Simulation summary

Crystal, Symmetry, Method, Colour parameter L*, CIELAB a*, Yellowness (b*), CIELAB chroma C*
Ge3PRh6Zr, "P-6m2, No. 187", r²SCAN, 78, -3, 2, 3
Ba4CaSb3O12, Im-3m, r²SCAN, 37, -1, -5, 5
AlGeN2Sc4, "P-6m2, No. 187", r²SCAN, 75, 1, 0.00, 1
Au2Ca3Sn4, "C2/m, No. 12", r²SCAN, 82, -2, 1, 3
Ho3Cu4Ge4, Immm, r²SCAN, 73, 4, -2, 4
BGe2Ni6, "P-62m, No. 189", r²SCAN, 78, 0.00, 4, 5
HfIr2SrZr, "I-4m2, No. 119", r²SCAN, 72, -2, 2, 3
Pt6AuAl, P4/mmm, r²SCAN, 85, -1, 3, 3
Cu4Mg3Sc2, "P-3m1, No. 164", r²SCAN, 78, 4, 9, 9
Cs7O, "P-6m2, No. 187", r²SCAN, 50, 17, 36, 40
MgPd2Sr2, "C2/m, No. 12", r²SCAN, 77, 2, 7, 7
BIrMgPt, "Amm2, No. 38", r²SCAN, 77, 2, 8, 8
cubic perovskite BaNbO3, Pm-3m, r²SCAN, 49, 69, 34, 77
Pd2Pt8Ta, "C2/m, No. 12", r²SCAN, 86, 1, 5, 5
Sc2Sn3Bi, I41/amd, r²SCAN, 80, 4, 0.00, 4
PdTiZn, "P4/nmm, No. 129", r²SCAN, 84, 0.00, 4, 4